Simulation summary

Compound; Symmetry; Theory; Result
ZrTaNb4N6; C2/m; DFT-PBEsol; "unit cell volume 257.2 Å³; number of atoms in the cell 24; volume per atom 10.72 Å³"
cobalt carbodiimide; P6_3/mmc; WC; volume of the unit cell (8 atoms) 68.49 Å³
K2Li4LaAcAs4; C2/m; PET-MAD-S 1.6 (machine-learned potential); "volume of the conventional unit cell 604.8 Å³; number of atoms in the cell 24"
InZn6Ba2; P-3m1; r²SCAN+SOC; "unit cell volume 207.1 Å³; number of atoms in the cell 9"